Simulation summary

Pt2RhRu (space group #119) by r²SCAN → unscreened plasma energy of free electrons 6.90 eV, least unscreened plasma energy over polarisations 5.29 eV, plasmonic quality −ε1/ε2 at 633 nm 0.92, sunlight absorbed by an opaque piece 19 %, daylight through a 10 nm film 10 %, width of hyperbolic range 0.00 eV
WIr2Pt4 (space group C2/m) by r²SCAN → unscreened plasma energy of free electrons 4.56 eV, least unscreened plasma energy over polarisations 4.09 eV, plasmonic quality −ε1/ε2 at 633 nm 0.20, sunlight absorbed by an opaque piece 29 %, daylight through a 10 nm film 11 %, width of hyperbolic range 0.00 eV
hexagonal Laves phase Os2Ho by r²SCAN → unscreened plasma energy of free electrons 4.05 eV, least unscreened plasma energy over polarisations 3.75 eV, lowest plasmon 8.81 eV, plasmonic quality −ε1/ε2 at 633 nm 0.05, sunlight absorbed by an opaque piece 37 %, daylight through a 10 nm film 15 %
TiCoIr2 (space group P4/mmm) by r²SCAN → unscreened plasma energy of free electrons 4.68 eV, least unscreened plasma energy over polarisations 4.57 eV, sunlight absorbed by an opaque piece 37 %, daylight through a 10 nm film 12 %, width of hyperbolic range 0.00 eV, mean interband ε2 from 800 to 2500 nm 46
Ni3Ge4 (space group #12) by r²SCAN → unscreened plasma energy of free electrons 4.64 eV, least unscreened plasma energy over polarisations 3.38 eV, lowest plasmon 18.68 eV, sunlight absorbed by an opaque piece 41 %, daylight through a 10 nm film 21 %, width of hyperbolic range 0.00 eV
PtAl (space group C2/m) by r²SCAN → unscreened plasma energy of free electrons 4.99 eV, least unscreened plasma energy over polarisations 3.10 eV, lowest plasmon 21.00 eV, sunlight absorbed by an opaque piece 47 %, daylight through a 10 nm film 23 %, width of hyperbolic range 0.30 eV
InPt4Ti (space group #63) by r²SCAN → unscreened plasma energy of free electrons 3.23 eV, least unscreened plasma energy over polarisations 2.69 eV, lowest plasmon 12.37 eV, sunlight absorbed by an opaque piece 40 %, daylight through a 10 nm film 13 %, width of hyperbolic range 0.00 eV
GaIn2AgBa (space group #107) by r²SCAN → unscreened plasma energy of free electrons 5.21 eV, least unscreened plasma energy over polarisations 4.57 eV, lowest plasmon 10.62 eV, plasmonic quality −ε1/ε2 at 633 nm 0.38, sunlight absorbed by an opaque piece 39 %, daylight through a 10 nm film 26 %